{"compound": "trigonal C8 Nb3 Sc6", "space_group": "P-31m, #162", "system": "H interstitial defect (H_i)", "method": "r²SCAN", "binding energy of a single interstitial H atom [eV]": 1.42, "relaxation volume Ω_rel of an interstitial hydrogen atom [Å3]": -1.6, "change in total magnetization of the cell upon insertion of one H atom [μB]": -0.85}
{"compound": "orthorhombic As4 Be2 Ge1 Si1", "space_group": "P222_1, #17", "system": "H interstitial defect (H_i)", "method": "r2SCAN+rVV10", "remark": "sensitive to the k-mesh", "binding energy of a single interstitial H atom [eV]": -1.77}